[r2SCAN] hexagonal Al3C8Nb12 (space group P6_3/mcm): total spin moment = 0.00 μB per formula unit
[PBE] TaMnB2 (space group Amm2) (remark: another spin order may be lower): total spin moment = 1.89 μB per formula unit
[r2SCAN] cubic Co2ScZr (space group Fm-3m): total spin moment = 1.2 μB per formula unit
[r2SCAN] monoclinic yttrium oxide hydroxide (space group P2_1/m): total spin moment = 0.00 μB per formula unit
[LDA (VWN)] IrRuCo2 (space group P4/mmm) (remark: another spin order may be lower): total spin moment = 1.69 μB per formula unit
[r2SCAN] monoclinic BBeLaO4 (space group P2_1/c): total spin moment = 0.00 μB per formula unit
[PBE] RbNbMo2Te3 (space group P21/m): total spin moment = 0.00 μB per formula unit
[TASK] MoRhNi (space group P63/mmc) (remark: another spin order may be lower): total spin moment = 1.08 μB per formula unit
[revTPSS] FeRe2CSn (space group P4/mmm) (remark: not the ground state): total spin moment = 1.45 μB per formula unit
[r²SCAN+rVV10] triclinic Cl7Fe2Mn (space group P1): total spin moment = 4.0 μB per formula unit
[vdW-DF3-opt2] tetragonal Br4IPb2Rb (space group I4/mcm): total spin moment = 0.00 μB per formula unit
[BEEF-vdW] FeIr2Al3 (space group P4/mmm): total spin moment = 0.01 μB per formula unit
[r²SCAN+U] Bi4Fe8O19 (space group P2/m): total spin moment = 0.00 μB per formula unit
[r2SCAN] hexagonal Al3Ti5Zr (space group P-6m2) (remark: the magnetic order is undecided): total spin moment = 0.00 μB per formula unit
[r²SCANh] Ra2SrTeF4 (space group P4/mmm): total spin moment = 0.00 μB per formula unit
[r2SCAN] Rb4(NO2)I3 (space group C2): total spin moment = 0.00 μB per formula unit
[r²SCAN+rVV10] tetragonal AuNa2O3Y (space group P4/mmm): total spin moment = 0.00 μB per formula unit
[PBEsol] tetragonal FeNi2V (space group P4/mmm) (remark: doubtful): total spin moment = 0.88 μB per formula unit
[rev-vdW-DF2+SOC] trigonal Ce2Cl2Ge (space group P-3m1): total spin moment = 1.75 μB per formula unit
[GAM] Co2Pt2Cu (space group Imm2) (remark: another spin order may be lower): total spin moment = 4.39 μB per formula unit
[HSE06] bixbyite aluminium oxide: total spin moment = 0.00 μB per formula unit
[PBEsol] Co2Mn (space group I4/mcm) (remark: another spin order may be lower): total spin moment = 2.54 μB per formula unit
[r2SCAN] tetragonal Rh2Si2Y (space group I4/mmm): total spin moment = 0.00 μB per formula unit
[r2SCAN] cubic AgCs2F6Pd (space group Fm-3m): total spin moment = 1.0 μB per formula unit
[r2SCAN] CuGa3O6 (space group P2/m) (remark: the magnetic order is undecided): total spin moment = 0.55 μB per formula unit
[HSE06] orthorhombic Nb2O8TaTi (space group Pmmm) (remark: another spin order may be lower): total spin moment = 1.32 μB per formula unit
[rVV10] fluorite-type terbium(IV) oxide (remark: for a trivalent lanthanide; 4f moments left out): total spin moment = 1.00 μB per formula unit
[HISS] cubic AlCo3 (space group Fm-3m) (remark: doubtful: the cells may be in different spin or electronic states, so their differences needn't come from the stated change): total spin moment = 4.95 μB per formula unit
[HSEsol] cubic double perovskite strontium nickel tungstate (remark: other calculations of this phase find no net moment): total spin moment = 2.0 μB per formula unit
[PBEsol] CrAg2 (space group Cmcm) (remark: not the ground state): total spin moment = 4.06 μB per formula unit
[HSE06] monoclinic lithium iron dioxide (space group P2/c): total spin moment = 0.00 μB per formula unit
[PBEsol] PuPt (space group Cmcm) (remark: other calculations of this phase find no net moment): total spin moment = 5.37 μB per formula unit